Pd2La2Si3 [No. 63] by r²SCAN => Si 3p PDOS per atom integrated over occupied states 2.8, DOS-weighted average of E − EF over occupied Si 3p states -2.97 eV
Hf2S3 [No. 148] by r²SCAN => Hf 5d PDOS per atom integrated over occupied states 2.9, S 3p PDOS per atom integrated over occupied states 4.6, DOS-weighted average of E − EF over occupied S 3p states -4.84 eV